DFT results

According to PBEsol, hexagonal CdO in P63mc, hexagonal has a conventional cell volume (8 atoms) of 128.9 Å³.
At the MACE-MPA-0 (machine-learned potential) level, orthorhombic Ga2SbAs in Pmm2, orthorhombic shows a conventional cell volume of 320.0 Å³ and a number of atoms in the cell of 12.
According to PET-OMat-S (machine-learned potential), HfZrSi2O8 in C222 has a conventional cell volume (24 atoms) of 278.4 Å³ and a volume per atom of 11.60 Å³.
According to PET-OMat-S (machine-learned potential), cubic NbSeBr in F-43m, cubic has a conventional cell volume (Z = 16) of 1193 Å³.